First-principles data

Calculations on SiNCl (Pca2$_1$, No. 29) with r2SCAN+rVV10 yield a bulk modulus K of 38 GPa.

With DFT-r2SCAN, we obtain for Tc$_3$MoTaZr$_3$C$_4$ (P4mm, No. 99) a bulk modulus K of 265 GPa.

Calculations on Sc2Pt4GeSi (Amm2) with DFT-r2SCAN yield a bulk modulus K of 181 GPa.

Calculations on melilite-type MgBa$_2$Ge$_2$O$_7$ with DFT-r2SCAN yield a bulk modulus K of 81 GPa.

With PET-MAD-S 1.6+D3(BJ) (machine-learned potential), we obtain for Sn$_2$Zn$_2$Cu$_4$SeS$_7$ (Pm, No. 6) a bulk modulus K of 74 GPa.

With DFT-r2SCAN, we obtain for VPd9Ga2 (P4/mmm) a bulk modulus K of 176 GPa.

Calculations on Mg$_4$B$_2$S$_6$O$_{25}$ (P$\bar{3}$, No. 147) with DFT-r2SCAN yield a bulk modulus K of 62 GPa.

Calculations on PdSrSb (P6$_3$/mmc, No. 194) with DFT-PBEsol yield a bulk modulus K of 61 GPa.

Calculations on Nb$_3$ZrC$_4$ (R$\bar{3}$m, No. 166) with DFT-PBEsol yield a bulk modulus K of 299 GPa.

Calculations on PdMoTiHf (F$\bar{4}$3m, No. 216) with DFT-PBEsol yield a bulk modulus K of 181 GPa.

Calculations on OsKO$_3$ (Pm$\bar{3}$m, No. 221) with DFT-PBEsol yield a bulk modulus K of 217 GPa.

With EAM (force field), we obtain for NiPd$_4$Fe$_4$ (I4/mmm, No. 139) a bulk modulus K of 169 GPa.

With DFT-PBEsol, we obtain for AlMn$_3$Ti$_2$ (P6$_3$/mmc, No. 194) a bulk modulus K of 200 GPa.

Calculations on Ta$_2$TiHfB$_4$ (Pmm2, No. 25) with DFT-r2SCAN yield a bulk modulus K of 248 GPa.

Calculations on Ga$_2$BeO$_4$ (Pnma, No. 62) with DFT-r2SCAN yield a bulk modulus K of 220 GPa.

Calculations on GaMgY (P$\bar{6}$2m, No. 189) with DFT-r2SCAN yield a bulk modulus K of 64 GPa.

With DFT-r2SCAN, we obtain for La$_2$Si$_3$O$_9$ (P6$_3$/m, No. 176) a bulk modulus K of 60 GPa.

With DFT-r2SCAN, we obtain for Ir$_2$NbTaCa (I$\bar{4}$m2, No. 119) a bulk modulus K of 160 GPa.

Calculations on Zn$_3$Ti$_2$Sc (P4/mmm, No. 123) with DFT-r2SCAN yield a bulk modulus K of 104 GPa.

With r2SCAN+U+rVV10, we obtain for MoOCl$_3$ (P$\bar{4}$2$_1$m, No. 113) a bulk modulus K of 17 GPa.

Calculations on In$_2$Ag$_4$ZrMg$_5$ (P4/mmm, No. 123) with DFT-r2SCAN yield a bulk modulus K of 71 GPa.

With DFT-PBEsol, we obtain for Ru$_2$HfP$_2$ (I4/mmm, No. 139) a bulk modulus K of 237 GPa.

Calculations on Hg4ZnTe5 (R3m) with r2SCAN+rVV10 yield a bulk modulus K of 44 GPa.

With DFT-r2SCAN, we obtain for Sn$_4$Ni$_2$LaSr (Amm2, No. 38) a bulk modulus K of 73 GPa.